crystal, symmetry, system, method, remark, result
monoclinic SnY2Se4, "C2/m, No. 12", holes in the valence band, r²SCAN+SOC, "The undoped crystal's own electrons and holes change the coefficient by 10 μV/K or more up to 10¹⁸ per cm³ at 900 K, and the second set's often at heavier doping and lower temperature too. Those values hang on the gap, and on giving electrons and holes the same relaxation time. r2SCAN usually makes a gap too narrow. HSE06 gives these bands a gap of 1.20 eV", highest power factor normalised by the relaxation time at 300 K 3.6 ×10¹⁰ W/(m K² s); highest power factor normalised by the relaxation time at 600 K 11 ×10¹⁰ W/(m K² s); highest power factor normalised by the relaxation time at 900 K 21 ×10¹⁰ W/(m K² s)
trigonal Bi2SmLi3, "P-3m1, No. 164", electron carriers, r²SCAN+SOC, "The undoped crystal's own electrons and holes change the coefficient by 10 μV/K or more up to 10²¹ per cm³ at 300 K, up to 10²¹ at 600 K and up to 10²¹ at 900 K, and the second set's often at heavier doping and lower temperature too. Those values hang on the overlap, and on giving electrons and holes the same relaxation time. r2SCAN can close a real gap. In the DFT code and without spin-orbit coupling, HSE06 gives these bands no gap", highest power factor normalised by the relaxation time at 300 K 8.3 ×10¹⁰ W/(m K² s); highest power factor normalised by the relaxation time at 600 K 24 ×10¹⁰ W/(m K² s); highest power factor normalised by the relaxation time at 900 K 39 ×10¹⁰ W/(m K² s)
orthorhombic InScO3, "Pnma, No. 62", electron carriers, HSE06+SOC, -, highest power factor normalised by the relaxation time at 300 K 2.7 ×10¹⁰ W/(m K² s); highest power factor normalised by the relaxation time at 600 K 7.4 ×10¹⁰ W/(m K² s); highest power factor normalised by the relaxation time at 900 K 13 ×10¹⁰ W/(m K² s)
monoclinic TeSeO4, "Cc, No. 9", holes in the valence band, HSE06+SOC, -, highest power factor normalised by the relaxation time at 300 K 18 ×10¹⁰ W/(m K² s); highest power factor normalised by the relaxation time at 600 K 29 ×10¹⁰ W/(m K² s); highest power factor normalised by the relaxation time at 900 K 37 ×10¹⁰ W/(m K² s)
cubic InYF6, "Fm-3m, No. 225", electron carriers, r²SCAN+SOC, -, highest power factor normalised by the relaxation time at 300 K 3.4 ×10¹⁰ W/(m K² s); highest power factor normalised by the relaxation time at 600 K 9.2 ×10¹⁰ W/(m K² s); highest power factor normalised by the relaxation time at 900 K 16 ×10¹⁰ W/(m K² s)
SnNS, P21/c, electrons, HSE06+SOC, -, highest power factor normalised by the relaxation time at 300 K 17 ×10¹⁰ W/(m K² s); highest power factor normalised by the relaxation time at 600 K 47 ×10¹⁰ W/(m K² s)
monoclinic AsSeS, "C2/m, No. 12", electron carriers, HSE06+SOC, -, highest power factor normalised by the relaxation time at 300 K 6.7 ×10¹⁰ W/(m K² s); highest power factor normalised by the relaxation time at 600 K 21 ×10¹⁰ W/(m K² s); highest power factor normalised by the relaxation time at 900 K 40 ×10¹⁰ W/(m K² s)
ZnTa2N4, Fd-3m, holes, HSE06+SOC, -, "(PF/τ)_max (300 K, abs(S) ≥ 100 μV/K) 7.2 ×10¹⁰ W/(m K² s)"
C8H10K4O13, C2, electrons, r²SCAN+SOC, "The electrons are so heavy that they may hop rather than move in bands, which the calculation assumes", highest power factor normalised by the relaxation time at 300 K 3.6 ×10¹⁰ W/(m K² s); highest power factor normalised by the relaxation time at 600 K 3.8 ×10¹⁰ W/(m K² s); highest power factor normalised by the relaxation time at 900 K 3.4 ×10¹⁰ W/(m K² s)
monoclinic Zr3O3N2, "Cm, No. 8", electron carriers, r²SCAN+SOC, -, "(PF/τ)_max (300 K, abs(S) ≥ 100 μV/K) 9.6 ×10¹⁰ W/(m K² s)"
MoGe2, Pnma, holes, r²SCAN+SOC, "The undoped crystal's own electrons and holes change the coefficient by 10 μV/K or more up to 10²¹ per cm³ at 300 K, up to 10²¹ at 600 K and up to 10²¹ at 900 K, and the second set's often at heavier doping and lower temperature too. Those values, of which some even have their sign reversed, hang on the overlap, and on giving electrons and holes the same relaxation time", highest power factor normalised by the relaxation time at 300 K 1.9 ×10¹⁰ W/(m K² s); highest power factor normalised by the relaxation time at 600 K 4.5 ×10¹⁰ W/(m K² s); highest power factor normalised by the relaxation time at 900 K 5.0 ×10¹⁰ W/(m K² s)
wurtzite aluminium nitride, "P63mc, No. 186", electron carriers, r²SCAN+SOC, -, "(PF/τ)_max (900 K, abs(S) ≥ 100 μV/K) 12 ×10¹⁰ W/(m K² s)"
brownmillerite GaScSr2O5, -, holes in the valence band, r²SCAN+SOC, -, highest power factor normalised by the relaxation time at 300 K 9.5 ×10¹⁰ W/(m K² s); highest power factor normalised by the relaxation time at 600 K 25 ×10¹⁰ W/(m K² s); highest power factor normalised by the relaxation time at 900 K 38 ×10¹⁰ W/(m K² s)
tetragonal ZrBa2Se2S2, "I4/mmm, No. 139", holes in the valence band, r²SCAN+SOC, "The undoped crystal's own electrons and holes change the coefficient by 10 μV/K or more up to 10¹⁸ per cm³ at 600 K and up to 10¹⁹ at 900 K, and the second set's often at heavier doping and lower temperature too. Those values, of which some even have their sign reversed, hang on the gap, and on giving electrons and holes the same relaxation time. r2SCAN usually makes a gap too narrow. HSE06 gives these bands a gap of 1.03 eV", highest power factor normalised by the relaxation time at 300 K 17 ×10¹⁰ W/(m K² s); highest power factor normalised by the relaxation time at 600 K 35 ×10¹⁰ W/(m K² s); highest power factor normalised by the relaxation time at 900 K 43 ×10¹⁰ W/(m K² s)
BaCuScTe3, Cmcm, holes, HSE06+SOC, -, highest power factor normalised by the relaxation time at 300 K 3.2 ×10¹⁰ W/(m K² s); highest power factor normalised by the relaxation time at 600 K 11 ×10¹⁰ W/(m K² s); highest power factor normalised by the relaxation time at 900 K 20 ×10¹⁰ W/(m K² s)
monoclinic SnTeSe4, "C2/m, No. 12", electron carriers, HSE06+SOC, -, highest power factor normalised by the relaxation time at 300 K 9.4 ×10¹⁰ W/(m K² s); highest power factor normalised by the relaxation time at 600 K 28 ×10¹⁰ W/(m K² s); highest power factor normalised by the relaxation time at 900 K 48 ×10¹⁰ W/(m K² s)
orthorhombic silver(I) selenate (Ag2SeO4), "Fddd, No. 70", electron carriers, r²SCAN+SOC, "The undoped crystal's own electrons and holes change the coefficient by 10 μV/K or more up to 10¹⁸ per cm³ at 900 K, and the second set's often at heavier doping and lower temperature too. Those values hang on the gap, and on giving electrons and holes the same relaxation time. r2SCAN usually makes a gap too narrow. HSE06 gives these bands a gap of 2.16 eV", highest power factor normalised by the relaxation time at 300 K 2.5 ×10¹⁰ W/(m K² s); highest power factor normalised by the relaxation time at 600 K 7.0 ×10¹⁰ W/(m K² s); highest power factor normalised by the relaxation time at 900 K 13 ×10¹⁰ W/(m K² s)
Sr3Cu2Sc2O5S2, I4/mmm, electrons, HSE06+SOC, -, "(PF/τ)_max (900 K, abs(S) ≥ 100 μV/K) 10 ×10¹⁰ W/(m K² s)"
monoclinic CuBaSi2P3, "P21/m, No. 11", holes in the valence band, HSE06+SOC, -, highest power factor normalised by the relaxation time at 300 K 5.5 ×10¹⁰ W/(m K² s); highest power factor normalised by the relaxation time at 600 K 16 ×10¹⁰ W/(m K² s); highest power factor normalised by the relaxation time at 900 K 26 ×10¹⁰ W/(m K² s)
tetragonal Sc2Ba3O5F2, "I4/mmm, No. 139", holes in the valence band, r²SCAN+SOC, -, highest power factor normalised by the relaxation time at 300 K 9.9 ×10¹⁰ W/(m K² s); highest power factor normalised by the relaxation time at 600 K 22 ×10¹⁰ W/(m K² s); highest power factor normalised by the relaxation time at 900 K 36 ×10¹⁰ W/(m K² s)
rhombohedral NbCu3Se3S, "R3m, No. 160", holes in the valence band, r²SCAN+SOC, -, highest power factor normalised by the relaxation time at 300 K 13 ×10¹⁰ W/(m K² s); highest power factor normalised by the relaxation time at 600 K 35 ×10¹⁰ W/(m K² s); highest power factor normalised by the relaxation time at 900 K 51 ×10¹⁰ W/(m K² s)
tetragonal AlInZnSe4, "I-4, No. 82", holes in the valence band, r²SCAN+SOC, -, highest power factor normalised by the relaxation time at 300 K 14 ×10¹⁰ W/(m K² s); highest power factor normalised by the relaxation time at 600 K 42 ×10¹⁰ W/(m K² s); highest power factor normalised by the relaxation time at 900 K 66 ×10¹⁰ W/(m K² s)
rhombohedral Pd2KO3, "R-3m, No. 166", electron carriers, HSE06+SOC, -, highest power factor normalised by the relaxation time at 300 K 21 ×10¹⁰ W/(m K² s); highest power factor normalised by the relaxation time at 600 K 27 ×10¹⁰ W/(m K² s); highest power factor normalised by the relaxation time at 900 K 28 ×10¹⁰ W/(m K² s)
orthorhombic gallium(III) phosphate (GaPO4), "C2221, No. 20", electron carriers, r²SCAN+SOC, -, highest power factor normalised by the relaxation time at 300 K 3.0 ×10¹⁰ W/(m K² s); highest power factor normalised by the relaxation time at 600 K 8.4 ×10¹⁰ W/(m K² s); highest power factor normalised by the relaxation time at 900 K 15 ×10¹⁰ W/(m K² s)